First-principles data

When a-Se-Ge-In-As (19 at.% Ge, 16 at.% In and 5 at.% As, balance Se) is calculated with r2SCAN+rVV10 (remark: a learned potential made the glass), the c_v (harmonic, 500 K) is 0.294 J/(g K) and the c_v (harmonic, 600 K) is 0.296 J/(g K).
When ZnSc2GeN4 (I-42m) (on the lattice of ZnGa2GeN4) is calculated with PBEsol, the Voigt–Reuss–Hill shear modulus is 26.23 GPa, the Young's modulus E in the Hill approximation is 76.05 GPa, the elastic modulus C11 is 268.8 GPa, the elastic modulus C12 is 254.5 GPa and the elastic modulus C13 is 236.1 GPa.
We ran HSE06+BSE on Ba2LaNbO6 (No. 87) ([100] axis strained uniaxially by +1.6%) (remark: doubtful) and found that its E_b (lowest direct exciton) is 0.610 eV and its n at 589 nm including e–h interaction is 2.234.
We ran r2SCAN on Re3Fe (No. 194) (remark: with spin-orbit coupling) and found that its formation energy ΔE_cp relative to the most competing phases is 87 meV atom⁻¹.
We ran r2SCAN on CrPdAs (P-62m) and found that its interband contribution to ε_2 at 0.5 eV is 15, its interband contribution to ε_2 at 0.75 eV is 14, its interband contribution to ε_2 at 1 eV is 21, its interband contribution to ε_2 at 1.25 eV is 24, its interband contribution to ε_2 at 1.5 eV is 24 and its interband contribution to ε_2 at 2 eV is 20.
We ran LDA on B2 ScRu and found that its density of states N(E) averaged over approximately E_F ± 0.2 eV is 0.905 states/eV per atom and its mean carrier speed at the Fermi energy is 5.314 10⁵ m/s.
We ran r2SCAN on Mg4Sb2O9 (P-1) and found that its C45 is 1.0 GPa, its C46 is 1.1 GPa and its C56 is 0.0 GPa.
We ran r2SCAN on KNiPaS3 (No. 63) and found that its rate of change of the band gap with pressure is 17.2 meV/GPa, its calculated slope of E_g versus the natural logarithm of volume is -0.64 eV, its calculated derivative of the smallest direct gap with respect to ln V is -0.20 eV and its modulus of hydrostatic compression is 37.2 GPa.
We ran r2SCAN+rVV10 with HSE06 band edges on the orthorhombic MgB7(001)/tetragonal Ba2CaWO6(101) heterojunction and found that its hole barrier from MgB7 into Ba2CaWO6 is 2.20 eV and its electron barrier from Ba2CaWO6 into MgB7 is 0.11 eV.
We ran PBEsol on Sc3Ag3TeSe5 (No. 157) and found that its polycrystalline transverse sound velocity is 1.952 km/s and its Debye temperature from elastic constants is 234.8 K.
We ran PBEsol on Mg2ZnS3 (No. 9) and found that its lowest Γ-point phonon frequency excluding acoustic modes (imaginary reported as negative) is 72.65 cm⁻¹.
We ran HSE06 on the Mg-C pair (Mg(Zr)–C(O)) in monoclinic ZrO2 (No. 14) (remark: the host may rearrange around C_O–Mg_Zr(+6); C_O–Mg_Zr(+6) may not be converged) and found that its total magnetization for charge state q = +6 is 0 μB.
We ran r2SCAN+U on the Co3Cr4(PO4)6(010) surface (No. 2) (terminated by CrO3 over P) and found that its occupied surface-state energy referenced to the valence band top is 0.35 eV, its unoccupied surface-state position below the conduction band edge is 0.50 eV and its isotropic surface stress f (tensile positive) is 1.5 N/m.
When CuZn2Ga (No. 59) is calculated with r2SCAN, the interband contribution to ε_2 at 3 eV is 14 and the interband contribution to ε_2 at 5 eV is 4.4.
We ran r2SCAN+U on BiMnNbO5 (P-1) and found that its C45 is 17.7 GPa, its C46 is -2.9 GPa and its C56 is 3.0 GPa.
When CaIr2P2 (P3221) is calculated with r2SCAN, the convex hull distance ΔE_hull is 0.0 meV atom⁻¹, the crystal binding energy relative to isolated atoms is 5.65 eV per atom, the calculated density is 9.06 g/cc and the ΔH_f (incl. SOC) is -1.004 eV per atom.
When ordered TiTe0.5Se1.5 (No. 6) is calculated with r2SCAN+rVV10, the incompressibility is 33 GPa.
We ran r2SCAN on ordered SrTe2.5Se0.5 (No. 35) and found that its E_f is -0.93 eV per atom.
When ZrPdCuAl (No. 186) is calculated with r2SCAN, the interband contribution to ε_2 at 3 eV is 17 and the interband contribution to ε_2 at 5 eV is 9.4.
We ran r2SCAN on a Ni interstitial defect in Cr5N6 (No. 193) (remark: may include the filling of a band) and found that its binding energy E_b of one inserted Ni atom is -0.99 eV.
When Ni5CoCu4Bi2 (Cm) is calculated with PBEsol, the average volume per atom is 13.1 Å3/atom.
We ran r2SCAN+DMFT at 600 K with a fixed double counting on Ni4Co4RhS8 (No. 216) (double counting: fixed, bands: r2scan, kelvin: 600) and found that its magnetic-ion contribution to the states at the poorer edge of the DMFT gap (0 if there is no gap or a wide band sets it) is 0.00 %.
We ran r2SCAN on Ta4MnSi (No. 124) and found that its plasma frequency ω_p is 1.98 eV, its √⟨v_F²⟩ is 1.80 ×10⁵ m/s, its resistivity–mean free path product (ρλ) is 24.6 ×10⁻¹⁶ Ω m², its minimum unscreened plasma frequency is 1.90 eV, its maximum Drude plasma frequency is 2.13 eV and its product of bulk resistivity and mean free path (ρ_0λ) along the optimal axis is 24.2 ×10⁻¹⁶ Ω m².
We ran r2SCAN+U on ZnPaMo2O8 (No. 82) and found that its m_e* is 5.20 m0.
We ran r2SCAN on Ca2CoCu3Ge4 (P-4m2) and found that its maximum sphere-projected spin moment is 1.69 μB.
We ran r2SCAN on KTl2PuF6 (C2/m) and found that its E_f is -2.96 eV per atom.
We ran r2SCAN on Nb5Mo3 (P4/mmm) (-2.4% uniaxial strain along [001]) and found that its mean strain normal to the load axis is 0.632 %.
When Gd3RuO7 (No. 36) is calculated with r2SCAN, the specific heat (300 K) is 0.323 J/(g K).
We ran rVV10 on Ba4Au3Ge20 (No. 223) and found that its a is 11.060 Å. As measured, Ba4Au3Ge20 (Pm-3n) has a = 10.797 Å (clathrate type I, 298 K).
When Cs2KRbAgAuP2 (No. 1) is calculated with SevenNet-l3i5 (machine-learned potential), the average volume per atom is 34.1 Å3/atom.
When BaRh2Ge2 (No. 139) is calculated with r2SCAN, the unscreened intraband plasma energy is 3.17 eV, the minimum unscreened ħω_p over polarizations is 2.73 eV, the percentage of solar radiation absorbed by an opaque slab is 50 %, the visible transmittance T_vis at a film thickness of 10 nm is 32 % and the mean ε2 over 800–2500 nm (interband only, no Drude term) is 21.
We ran SevenNet-0 (machine-learned potential) on MgHfF6 (No. 12) (remark: doubtful) and found that its Voigt–Reuss–Hill shear modulus is 39.20 GPa, its Young's modulus E in the Hill approximation is 101.3 GPa, its Poisson's ratio (Hill) is 0.292, its polycrystalline longitudinal elastic wave velocity v_l is 5.713 km/s, its polycrystalline transverse sound velocity is 3.095 km/s and its Debye temperature from elastic constants is 407.5 K.